Calculated properties

Q: What does r2SCAN+rVV10 give for Au$_{2}$GeTe$_{2}$ [P2$_{1}$/c]?
A: The electron mass within layers is 0.43 m_e, the electron density of states mass is 1.5 m_e, the effective density of conduction states at 300 K is 4.5e+19 per cm³, the distance to the next conduction band is 0.12 eV, the hole mass is 0.40 m_e and the hole mass within layers is 0.58 m_e.

Task: estimate the r2SCAN+U+rVV10 result for CdMnBr$_{4}$ [P2/m].
Answer: electron mass within layers 0.33 m_e, electron density of states mass 0.37 m_e, effective density of conduction states at 300 K 5.7e+18 per cm³, distance to the next conduction band of its spin 0.53 eV, hole mass 1.7 m_e and hole mass within layers 1.2 m_e

Task: estimate the r2SCAN+rVV10 result for C$_{6}$H$_{10}$Cu$_{4}$I$_{4}$N$_{8}$S$_{2}$ [P$\bar{1}$].
Answer: electron mass within layers 15 m_e, electron density of states mass 8.7 m_e, effective density of conduction states at 300 K 6.4e+20 per cm³, distance to the next conduction band 0.17 eV, hole mass 6.3 m_e and hole mass within layers 4.3 m_e

Task: estimate the r2SCAN+U+rVV10 result for NaMnBr$_{4}$ [C2/c].
Answer: electron mass within layers 4.0 m_e, electron density of states mass 4.6 m_e, effective density of conduction states at 300 K 2.4e+20 per cm³, distance to the next conduction band of its spin 0.00 eV, hole mass 3.4 m_e and hole mass within layers 6.6 m_e

Q: What does r2SCAN+rVV10 give for TiSbO$_{3}$Cl [C2/m]?
A: The electron mass within layers is 1.4 m_e, the electron density of states mass is 3.5 m_e, the effective density of conduction states at 300 K is 1.7e+20 per cm³, the distance to the next conduction band is 0.22 eV, the hole mass is 2.1 m_e and the hole mass within layers is 1.5 m_e.

Task: estimate the r2SCAN+rVV10 result for ordered ZrTe$_{0.5}$S$_{1.5}$ [C2/m].
Answer: electron mass within layers 0.61 m_e, electron density of states mass 2.2 m_e, effective density of conduction states at 300 K 8.3e+19 per cm³, distance to the next conduction band 0.06 eV, hole mass 0.25 m_e and hole mass within layers 0.17 m_e

Task: estimate the r2SCAN+U+rVV10 result for MnICl [P21/c].
Answer: electron mass within layers 1.1 m_e, electron density of states mass 4.8 m_e, effective density of conduction states at 300 K 2.6e+20 per cm³, distance to the next conduction band of its spin 0.00 eV, hole mass 2.7 m_e and hole mass within layers 1.8 m_e